formula & space group & functional & result \\
\hline
HfPt3S3Se5 & Pm & r2SCAN+D3(BJ) & unit cell volume (Z = 1) 260.8 Å³; volume per atom 21.74 Å³ \\
ZrV2H3 & P4/nmm & r²SCAN & volume of the conventional unit cell 113.6 Å³; number of formula units Z 2 \\
SrS2O & Aea2 & r²SCAN & conventional cell volume (Z = 4) 371.1 Å³; volume per atom 23.20 Å³ \\
ZnMnTi2O6 & R3 & r2SCAN+U & cell volume (hexagonal axes) 318.9 Å³; number of atoms in the cell 30 \\
Pb2MgWO6 & R3 & HSE & volume of the conventional unit cell (hexagonal axes, Z = 3) 385.2 Å³ \\
NaSr2CeF8 & I-4m2 & r2SCAN+U & cell volume (24 atoms) 373.2 Å³ \\
alpha-Mg2C3 & - & HSE & unit cell volume 125.3 Å³; number of formula units Z 2 \\
Au2AgCu & P4/mmm & PET-MAD-S 1.6 (machine-learned potential) & unit cell volume 64.41 Å³; number of atoms in the cell 4 \\